DFT results

Formula	Space group	System	Method	Remark	Result
Ba2Pt3AgSi4	P-4m2	-	r2SCAN	-	average atomic basin volume of barium from Bader analysis 22.8 Å3; average atomic basin volume of platinum from Bader analysis 24.6 Å3; average atomic basin volume of silver from Bader analysis 19.1 Å3; average atomic basin volume of silicon from Bader analysis 15.4 Å3
ordered PbS0.5Te0.5	R3m	-1% equibiaxial strain in (0001)	PBEsol	-	calculated band gap 0.24 eV
In2Nb6Ti	C2/m	-	r2SCAN	-	worst-axis ρ0λ 28.5 ×10⁻¹⁶ Ω m²
HfSrGe2O7	C2	-	r2SCAN	-	highest phonon frequency ω_max 909 cm⁻¹; highest long-wavelength LO phonon frequency ωLO 884 cm⁻¹; average phonon frequency ⟨ω⟩ 375 cm⁻¹; equivalent Debye temperature for the first phonon frequency moment 720 K; largest phonon DOS gap 160 cm⁻¹; energy of zero-point lattice vibrations 69.8 meV atom⁻¹
Ca2Cs2H2Cl3F	Cmcm	-	DD-r2SCANH	-	calculated band gap 6.55 eV
PtSnS4	P2/m	-	r2SCAN+rVV10	-	conduction-band effective mass 0.60 m_0
YPdBi	P63mc	-	r2SCAN	-	Vzz(Bi) 15.8 ×10²¹ V/m²; electric field gradient asymmetry η at the bismuth nucleus 0.00; modulus of the bismuth nuclear quadrupole coupling e²Qq/h 161 MHz; Bi NQR frequency ν_NQR (highest line) 26.9 MHz
Mg3TeO6	R3	chlorine substitutional on oxygen, Wyckoff position 9b at (0.05, 0.37, 0.28)	r2SCAN with HSE06 band edges	-	unpaired electron count at charge +1 0.00; unpaired electron count at charge 0 1; unpaired electron count at charge -1 0.00
Sn4AuPd	P4/mmm	-	r2SCAN	metallic, and in good metals electrons carry most of the heat	electronic heat conductivity λe at room temperature by the Wiedemann–Franz–Lorenz law 44 W/mK; ratio of bulk to shear moduli (K/G) 7.12; longitudinal elastic wave velocity (vl) 3.25 km s⁻¹; shear wave velocity 1.12 km s⁻¹; average sound velocity 1.27 km s⁻¹; characteristic Debye temperature Θ 131 K; κph,min 0.37 W/mK
In5Au3Yb2	Cmc2_1	-	r2SCAN	-	Drude plasma energy ħΩ_p 3.33 eV; RMS Fermi velocity 3.98 ×10⁵ m/s; resistivity–mean free path product (ρλ) 19.2 ×10⁻¹⁶ Ω m²; minimum plasma energy ħω_p 2.19 eV; maximum plasma energy ħω_p 4.35 eV; ρλ product along the best axis 12.1 ×10⁻¹⁶ Ω m²
MnTa2F12	P-1	-	HSE06	-	largest absolute integrated magnetization in any Mn atomic sphere 4.28 μB
RuSrO3	P6_3/mmc	-	r2SCAN	-	density of states at the Fermi energy 0.27 per eV per atom